- Ge8S3Te5 in Pm, neutral Ge-on-Te antisite (site 1 of 5), 32-atom cell: DFT-PBEsol mean outward shift of the defect site's first shell of neighbours -0.096 Å, largest shift of a host atom 0.410 Å
- O8PbRb2Se2 in R-3m, (01-12) facet, outermost layer O, subsurface Rb, from the bulk band edges: DFT-r2SCAN surface electron affinity 2.18 eV
- PtAgSn2 in P-3m1: DFT-r2SCAN field gradient Vzz (Ag) -10.6 ×10²¹ V/m², field gradient's asymmetry (Ag) 0.00, field gradient Vzz (Sn) 5.53 ×10²¹ V/m², field gradient's asymmetry (Sn) 0.00
- P4/mbm V3B2(100)/C2/c LuNbO4(110) junction: r2SCAN+rVV10 shortest distance across 1.89 Å, interface dipole 1.58 eV
- AgO6ScTe2 in P-3m1: TASK calculated excess of the least direct gap over the band gap in TASK 0.08 eV
- hexagonal close-packed Y, nonmagnetic calculation: DFT-r2SCAN formation energy 0.04 eV/atom
- intermetallic Ti3PdAl2 in Cmmm: DFT-r2SCAN elastic constant (C44) 99.0 GPa, elastic constant (C55) 105 GPa, elastic constant (C66) 99.6 GPa
- Pt3S3Se7Ti2 in P3m1, strained +5.4% in shear between [11-20] and [1-100]: HSE06+D3(BJ) calculated band gap 0.00 eV